First-principles data

DFT (r2SCAN) gives Y4Pt3Cu [No. 25] a formation energy relative to the convex hull of 9 meV atom⁻¹, a crystal binding energy relative to isolated atoms of 5.77 eV per atom, a total DOS at the Fermi energy of 0.64 per eV per atom, a bare electronic specific heat coefficient γ of 12.16 mJ/(mol K²), a mass density of 9.45 g cm⁻³ and a formation enthalpy with spin-orbit coupling of -1.070 eV per atom.

r²SCAN+rVV10 predicts that Ag5Te6 [No. 12] has a formation energy relative to the convex hull of 93 meV atom⁻¹, a crystal binding energy relative to isolated atoms of 2.77 eV per atom, a total DOS at the Fermi energy of 0.56 per eV per atom, a bare electronic specific heat coefficient γ of 14.6 mJ/(mol K²), a mass density of 7.62 g cm⁻³ and a formation enthalpy with spin-orbit coupling of 0.031 eV per atom.

DFT (r2SCAN) predicts that FeGeOTe [No. 129] has a formation energy relative to the convex hull of 217 meV atom⁻¹, a crystal binding energy relative to isolated atoms of 3.96 eV per atom, a total DOS at the Fermi energy of 0.25 per eV per atom, a bare electronic specific heat coefficient γ of 2.32 mJ/(mol K²), a mass density of 6.18 g cm⁻³ and a formation enthalpy with spin-orbit coupling of -0.537 eV per atom.

r²SCAN+U predicts that Tl4WF6 [No. 128] has a formation energy relative to the convex hull of 170 meV atom⁻¹, a total DOS at the Fermi energy of 0.23 per eV per atom, a bare electronic specific heat coefficient γ of 6.1 mJ/(mol K²), a mass density of 7.50 g cm⁻³ and a DOS at the Fermi level (SOC included) of 0.25 per eV per atom.

DFT (r2SCAN) gives W5RuIr4 [No. 123] a formation energy relative to the convex hull of 44 meV atom⁻¹, a crystal binding energy relative to isolated atoms of 7.68 eV per atom, a total DOS at the Fermi energy of 0.51 per eV per atom, a bare electronic specific heat coefficient γ of 12.0 mJ/(mol K²), a mass density of 20 g cm⁻³ and a formation enthalpy with spin-orbit coupling of -0.208 eV per atom.

DFT (r2SCAN) gives CuSe [No. 186] a formation energy relative to the convex hull of 30 meV atom⁻¹, a crystal binding energy relative to isolated atoms of 3.38 eV per atom, a total DOS at the Fermi energy of 0.73 per eV per atom, a bare electronic specific heat coefficient γ of 3.44 mJ/(mol K²) and a mass density of 5.89 g cm⁻³. Experiment gives CuSe (P63/mmc) a cohesive energy of 603 kJ/mol, or 3.12 eV per atom (heats of formation). Experiment gives CuSe (klockmannite, P63/mmc) a density of 6.128 g/cm³ (298 K, X-ray cell volume).

DFT (r2SCAN) predicts that Sc4Zn3Ga [No. 166] has a formation energy relative to the convex hull of 0.0 meV atom⁻¹, a crystal binding energy relative to isolated atoms of 3.40 eV per atom, a total DOS at the Fermi energy of 0.75 per eV per atom, a bare electronic specific heat coefficient γ of 14.08 mJ/(mol K²) and a mass density of 5.00 g cm⁻³.

DFT (r2SCAN) predicts that Fe5Co2 [No. 2] has a formation energy relative to the convex hull of 43 meV atom⁻¹, a crystal binding energy relative to isolated atoms of 4.79 eV per atom, a total DOS at the Fermi energy of 0.36 per eV per atom, a bare electronic specific heat coefficient γ of 6.02 mJ/(mol K²) and a mass density of 8.23 g cm⁻³.

r²SCAN+rVV10 gives FrPtP [No. 14] a formation energy relative to the convex hull of 0.0 meV atom⁻¹, a total DOS at the Fermi energy of 0.18 per eV per atom, a bare electronic specific heat coefficient γ of 1.26 mJ/(mol K²), a mass density of 8.63 g cm⁻³ and a formation enthalpy with spin-orbit coupling of -0.647 eV per atom.

DFT (r2SCAN) gives Y2Pt6Ga [No. 12] a formation energy relative to the convex hull of 0.0 meV atom⁻¹, a crystal binding energy relative to isolated atoms of 6.08 eV per atom, a total DOS at the Fermi energy of 0.47 per eV per atom, a bare electronic specific heat coefficient γ of 9.90 mJ/(mol K²), a mass density of 14.49 g cm⁻³ and a formation enthalpy with spin-orbit coupling of -1.027 eV per atom.

DFT (r2SCAN) predicts that Mg5Ag6In [No. 71] has a formation energy relative to the convex hull of 0.0 meV atom⁻¹, a crystal binding energy relative to isolated atoms of 2.55 eV per atom, a total DOS at the Fermi energy of 0.25 per eV per atom, a bare electronic specific heat coefficient γ of 7.1 mJ/(mol K²) and a mass density of 6.70 g cm⁻³.

DFT (r2SCAN) gives Fe4Rh4Pt5 [No. 87] a formation energy relative to the convex hull of 51 meV atom⁻¹, a crystal binding energy relative to isolated atoms of 5.50 eV per atom, a total DOS at the Fermi energy of 0.77 per eV per atom, a bare electronic specific heat coefficient γ of 23.5 mJ/(mol K²), a mass density of 14.55 g cm⁻³ and a formation enthalpy with spin-orbit coupling of -0.202 eV per atom.

DFT (r2SCAN) gives Ag3GaAl4 [No. 31] a formation energy relative to the convex hull of 106 meV atom⁻¹, a crystal binding energy relative to isolated atoms of 3.15 eV per atom, a total DOS at the Fermi energy of 0.33 per eV per atom, a bare electronic specific heat coefficient γ of 6.24 mJ/(mol K²) and a mass density of 5.98 g cm⁻³.

DFT (r2SCAN) predicts that Ra2MnZn2As2O2 [I4/mmm] has a formation energy relative to the convex hull of 9 meV atom⁻¹, a crystal binding energy relative to isolated atoms of 3.74 eV per atom, a total DOS at the Fermi energy of 0.05 per eV per atom, a bare electronic specific heat coefficient γ of 1.08 mJ/(mol K²), a mass density of 7.41 g cm⁻³ and a formation enthalpy with spin-orbit coupling of -1.458 eV per atom.

r²SCAN+rVV10 gives La4SnPTe2 [No. 10] a formation energy relative to the convex hull of 27 meV atom⁻¹, a crystal binding energy relative to isolated atoms of 5.27 eV per atom, a total DOS at the Fermi energy of 0.33 per eV per atom, a bare electronic specific heat coefficient γ of 6.16 mJ/(mol K²), a mass density of 6.08 g cm⁻³ and a formation enthalpy with spin-orbit coupling of -1.649 eV per atom.

r²SCAN+rVV10 gives Cs3AgPo [No. 176] a formation energy relative to the convex hull of 43 meV atom⁻¹, a crystal binding energy relative to isolated atoms of 2.23 eV per atom, a total DOS at the Fermi energy of 0.28 per eV per atom, a bare electronic specific heat coefficient γ of 3.30 mJ/(mol K²), a mass density of 4.85 g cm⁻³ and a formation enthalpy with spin-orbit coupling of -0.602 eV per atom.